{"compound": "trigonal MgN3Ti2", "space_group": "P-3m1", "method": "DFT (r2SCAN)", "unit cell volume (6 atoms) [Å³]": 57.84}
{"compound": "orthorhombic MoTa3W2", "space_group": "Cmm2", "method": "TM", "volume of the conventional unit cell (Z = 2) [Å³]": 200.6, "volume per atom [Å³]": 16.72}